We ran r2SCAN+rVV10 on LaYTe3 in Cmcm and found that its nearest neighbours (Y–Te) is 2.98 Å and its nearest neighbours (La–Te) is 3.19 Å.
We ran r²SCAN on orthorhombic Ca₃GaAs₃ in Pnma and found that its volume is 24.6 Å³ per atom.
When tetragonal La₂Ni₃GaSn₄ in P-4m2 is calculated with r²SCAN, the density is 7.89 g/cm³.
We ran r2SCAN with HSE06 band edges on niobium at the hafnium position in monoclinic HfSnSi₂O₇ in C2 and found that its unpaired electrons (charge +1) is 0.00, its unpaired electrons (charge 0) is 1, its unpaired electrons (charge -1) is 2 and its unpaired electrons (charge -3) is 2.
We ran r2SCAN+rVV10 shifted to the HSE06 gap on trigonal DyYGeCl₂ in P3m1 (remark: 4f levels left out) and found that its calculated onset above band gap is 0.53 eV, its onset of direct absorption at 10 per μm is 1.00 eV, its direct absorption at 589 nm is 38 per μm and its efficiency of an ideal solar cell 0.5 μm thick by direct absorption is 7.2 %.
When orthorhombic ZnNiHfO₄ in Imma is calculated with r2SCAN+U, the electrons per atom (filled shells, O 2p) is 5.1 and the band centre from the valence band top (filled shells, O 2p) is -3.18 eV.
We ran r²SCAN on tetragonal Ta₆VW in I4/mmm and found that its shear modulus is 77.1 GPa, its Young's modulus is 205 GPa, its Poisson ratio is 0.33, its density is 15.8 g/cm³, its hydrostatic bulk modulus is 203 GPa and its universal anisotropy index is 0.05.
When tetragonal Y₅SnBi₄ in I4/m is calculated with r2SCAN+rVV10, the reflectance (450 nm) is 38 %, the reflectance (550 nm) is 34 %, the reflectance (633 nm) is 35 % and the reflectance (650 nm) is 35 %.
When tetragonal Sc₃AuAl₂ in P4/mmm is calculated with r²SCAN, the colour CIELAB (L*) is 79, the colour CIELAB (a*) is 0.00, the colour CIELAB (b*) is 6 and the colour CIELAB (C*) is 6.
When tetragonal SrCaSi₂P₄ in I-4 is calculated with r2SCAN shifted to the HSE06 gap, the calculated onset above band gap is 0.76 eV, the onset of direct absorption at 10 per μm is 3.00 eV, the direct absorption at 589 nm is 0.00 per μm and the efficiency of an ideal solar cell 0.5 μm thick by direct absorption is 7.1 %.
When cubic NbMnFe₄ in F-43m is calculated with GGA-PBEsol, the plasma energy (carriers by spin, majority) is 2.9 eV, the states at Fermi level (carriers by spin, majority) is 0.29 per eV per atom, the electron phonon coupling lambda (carriers by spin, majority) is 0.19, the transport electron phonon coupling (carriers by spin, majority) is 0.22, the plasma energy (carriers by spin, minority) is 2.7 eV and the states at Fermi level (carriers by spin, minority) is 0.44 per eV per atom.
When hole transport in orthorhombic MgCdTeSe in I2₁2₁2₁ is calculated with HSE06+SOC, the highest power factor over relaxation time (300 K) is 10 ×10¹⁰ W/(m K² s), the highest power factor over relaxation time (600 K) is 33 ×10¹⁰ W/(m K² s) and the highest power factor over relaxation time (900 K) is 52 ×10¹⁰ W/(m K² s).
When orthorhombic Mn₆Rh₅Pd in Cmmm is calculated with r²SCAN, the volume is 14.1 Å³ per atom.
When Zn₂SnO₄(001) [Imma] [spinel (100)] with an Ir₃Ge₇(100) [Im-3m] overlayer is calculated with r2SCAN+rVV10, the shortest distance across is 1.89 Å.
When monoclinic Rb₂PbSn₂Se₄ in C2/m is calculated with GGA-PBEsol, the energy of formation is -0.71 eV per atom.
When Ra3Re2O9 in R-3m is calculated with r²SCAN, the sizes of spin moments (with spin-orbit coupling, Re) is 0.31 μB and the net spin moment (with spin-orbit coupling) is 1.63 μB per formula unit.
When CaPdCu4 in P-6m2 is calculated with r²SCAN, the nearest neighbours (Cu–Cu) is 2.48 Å, the nearest neighbours (Pd–Cu) is 2.55 Å and the nearest neighbours (Ca–Pd) is 2.93 Å.
We ran r2SCAN+U on SrAg3Ni4O12 in Im-3 and found that its states at the Fermi level per eV per atom of its element (Ag 4d) is 0.17, its states at the Fermi level per eV per atom of its element (Sr 4d) is 0.030, its states at the Fermi level per eV per atom of its element (Ni 3d) is 0.16 and its states at the Fermi level per eV per atom of its element (O 2p) is 0.28.
When tetragonal Pd₂ZnAl₄ in P4/mmm is calculated with r²SCAN, the quadrupole coupling size (Al) is 4.23 MHz and the highest NQR line (Al) is 1.13 MHz.
When CuAuGa in P42/mmc is calculated with r²SCAN, the energy of formation is -0.07 eV per atom.
We ran r2SCAN+rVV10 on orthorhombic USCl₃ in Imma and found that its band centre from the valence band top (filled shells, Cl 3p) is -2.58 eV.
We ran r²SCAN on orthorhombic Gd₂RuB₆ in Pbam and found that its plasma frequency is 1.51 eV, its rms Fermi velocity is 3.78 ×10⁵ m/s, its resistivity times mean free path is 88.2 ×10⁻¹⁶ Ω m², its lowest plasma frequency is 1.15 eV, its highest plasma frequency is 1.74 eV and its resistivity times mean free path along best axis is 70.1 ×10⁻¹⁶ Ω m².
We ran r²SCAN on Mo2GaC MAX phase in P63/mmc and found that its lowest optical phonon at the zone centre (negative if imaginary) is 80.57 cm⁻¹.
When tetragonal ZrGaCd₂ in I4/mmm is calculated with HSE, the calculated band gap is 0.00 eV.
We ran r2SCAN with HSE06 band edges on N on O's site in Na2Ba2UO2S4 in P-1 (remark: further charges may be stable) and found that its emission width at 300 K (electron capture at charge 0) is 0.40 eV.
We ran r2SCAN+rVV10 on monoclinic CdIn₂I₂Br₂ in C2/m and found that its hole mass (at 11° from the normal to the bc plane) is 0.85 m_e, its hole mass (along b) is 1.1 m_e and its hole mass (at 11° from c) is 1.4 m_e.
We ran r²SCAN on the cubic Hf₆Rh₇Al₁₆ (110) surface in Fm-3m (Hf₂Rh₃Al₈-terminated, with 2 Al beneath) and found that its work function is 4.54 eV.
When monoclinic KInP₂S₇ in C2 is calculated with r2SCAN+SOC, the valence spin splitting is 0.00 meV and the conduction spin splitting is 0.00 meV.
When tetragonal CeV₄O₁₂ in P4/nbm is calculated with r²SCAN, the volume is 16.0 Å³ per atom.
We ran optB88-vdW on trigonal Ca₂SnSe₃ in P-3m1 (remark: without LO-TO splitting) and found that its top optical phonon is 246 cm⁻¹.
When tetragonal Fe₃ZnAl₄ in P4/mmm is calculated with PBEsol+DMFT, the largest lasting moment of a d shell in the paramagnet is 1.132 μB and the largest instantaneous moment of a d shell is 1.938 μB.
When Sr2LaCoO5 in Fmmm is calculated with r2SCAN+U, the largest atomic moment is 2.76 μB, the magnetisation is 0.00 T and the lead of parallel spins over the best other order is -7 meV per magnetic atom.